Crystal	Space group	System	Functional	Result	experiment
wurtzite HgSe(11-20)	No. 186	8.9 Å thick film	r²SCAN	surface electron affinity (EA) 4.58 eV	-
scrutinyite-type O2Sn(100)	-	9.6 Å thick film	GGA-PBEsol	surface electron affinity (EA) 6.88 eV	O2Sn (P42/mnm): surface electron affinity 4.8 eV
Ga2O3	-	(100) slab, film thickness ~12 Å	RPBE+D3	electron affinity (EA) 4.78 eV	-
I3Sb	-	2D form	SCAN	electron affinity (EA) 3.91 eV	-